First-principles data

crystal & symmetry & theory & result \\
\hline
Pb2BiNbO6 & C2/m & HSE06 & mass per unit volume 9.008 g/cm3; average nearest-neighbor distance ⟨d$_{NN}$⟩ 2.119 Å; a 10.05 Å; unit-cell parameter b 5.874 Å; unit-cell edge length c 6.132 Å; angle β between the conventional lattice vectors a and c 124.2 degrees \\
Nb$_{3}$S$_{5}$ & P1 & HSE06+SOC & 300 K conductivity-to-relaxation-time ratio (undoped) 3.4 ×10¹⁸ per Ω m s; 600 K conductivity-to-relaxation-time ratio (undoped) 6.6 ×10¹⁸ per Ω m s; 900 K conductivity-to-relaxation-time ratio (undoped) 10 ×10¹⁸ per Ω m s \\